Calculated properties

When Pnma SrSnO3(001) on F-43m BP(110) is calculated with r2SCAN+rVV10, the interface separation energy is 2.68 J/m^2, the smallest cross-interface atomic separation is 1.45 Å and the interfacial dipole is -1.39 eV.

We ran r2SCAN+rVV10 on Fm-3m ScSb(100) on F-43m GaN(110) (remark: this method failed a lab check: work of separation) and found that its interface separation energy is 1.08 J/m^2.

We ran r2SCAN+rVV10 on the RuOCl2 homobilayer and found that its separation work is 0.27 J/m^2, its ks is 32.9 GPa/nm and its interlayer gap d_gap (nucleus to nucleus) is 2.432 Å.

We ran r2SCAN+rVV10 on Pm-3m ScPd3(110) on Fdd2 Sr3As4(010) (remark: this method failed a lab check: work of separation) and found that its interface separation energy is 1.96 J/m^2.